1. InSiTe<sub>3</sub> (P-31m, #162), rhenium incorporated on the silicon sublattice, 16.7% Re: TASK total magnetic moment per cell 1 Bohr magnetons, largest on-site spin moment 0.782 Bohr magnetons